First-principles data

Formula & Space group & Case & Functional & Deformation potential Ξ of the conduction band [eV] \\
\hline
tetragonal Sr$_{3}$P$_{2}$ (tristrontium diphosphide) & I$\bar{4}$2d, tetragonal & - & strained cells' levels (r2SCAN, without spin-orbit coupling) & 3.6 \\
In2GaAlSiTe4 & P1 & - & strained cells' levels (r2SCAN, without spin-orbit coupling) & 2.2 \\
orthorhombic magnesium zinc selenide MgZn$_{2}$Se$_{3}$ & Cmc2$_{1}$, orthorhombic & temperature: 900, bands: hse06, carriers: electrons, doping: 19 & strained cells' levels (r2SCAN, without spin-orbit coupling) & 5.3 \\
monoclinic lanthanum bismuth telluride LaBi$_{3}$Te$_{6}$ & C2/m, monoclinic & temperature: 900, bands: hse06, carriers: electrons, doping: 19 & strained cells' levels (r2SCAN, without spin-orbit coupling) & 3.5 \\
rhombohedral ZnInGaSnO$_{6}$ & R3, rhombohedral & temperature: 300, bands: hse06, carriers: electrons, doping: 19 & strained cells' levels (r2SCAN, without spin-orbit coupling) & 7.7 \\
chalcopyrite ZnSiSb$_{2}$ & - & temperature: 300, bands: hse06, carriers: electrons, doping: 19 & strained cells' levels (r2SCAN, without spin-orbit coupling) & 3.4 \\
orthorhombic WO$_{3}$ (tungstia) & Pbcm, orthorhombic & - & strained cells' levels (r2SCAN, without spin-orbit coupling) & 7.4 \\
monoclinic bismuth ruthenium telluride BiRuTe & P2$_{1}$/c, monoclinic & - & strained cells' levels (r2SCAN, without spin-orbit coupling) & 2.4 \\